DFT results

Calculations on H_i in brannerite-type V2CdO6 with DD-RSH-CAM yield a (+1/0) thermodynamic transition level above the valence band edge of 2.00 eV and a (+1/0) thermodynamic transition level below the conduction band edge of 2.68 eV.

With r2SCAN meta-GGA, we obtain for BeRbSb (space group P-6m2) (in the KBeSb lattice) an average distance from each atom to its closest neighbor of 2.838 Å and a mean distance between the rubidium site and the 12 closest atoms of 3.647 Å.

Calculations on LaMg4Si2 (space group P42/mnm) with r2SCAN meta-GGA yield an interband imaginary permittivity ε″ at 3 eV of 15 and an interband imaginary permittivity ε″ at 5 eV of 6.0.

With r2SCAN+rVV10 shifted to the HSE06 gap, we obtain for Sc2I2Cl (space group C2/m) a long-wavelength index of refraction of 2.69, a high-frequency relative permittivity of 7.23, a RI at 589 nm of 2.04, a Δn(λ → ∞) of 0.237, a birefringence value (Δn) at λ = 589 nm of 0.497 and a photon energy at which the direct absorption coefficient reaches 1 μm⁻¹ of 1.37 eV.

With r2SCAN+rVV10, we obtain for ordered CsMgSb0.5As0.5 (space group P4mm) an E_f of -0.79 eV/atom.

Calculations on Mn3Ni (space group P-4m2) (on the lattice of Mn3Rh) with DFT (PBEsol) yield an average distance from each atom to its closest neighbor of 2.502 Å and a mean distance between the nickel site and the 12 closest atoms of 2.556 Å.

Calculations on hexagonal InN(11-20) with a lorándite TlAsS2(001) overlayer with r2SCAN+rVV10 yield an ideal work of separation of 1.02 J m⁻², a shortest interatomic distance across the interface of 1.89 Å and a potential step due to the interface dipole of -0.165 eV.

With r2SCAN+rVV10 with HSE06 band edges, we obtain for Te_i in tetradymite (Bi2Te2S) (remark: further charges may be stable) a zero-phonon transition energy for electron capture by the q = +2 defect of 0.41 eV, a structural relaxation energy after a defect of charge +2 captures an electron of 0.31 eV, an average phonon energy for electron capture in charge state +2 of 13 meV, a S (Huang–Rhys, lower bound) for e⁻ capture at q = +2 of 24.6 and a classical CC-diagram barrier to nonradiative electron trapping by a defect of charge +2 of 0.01 eV.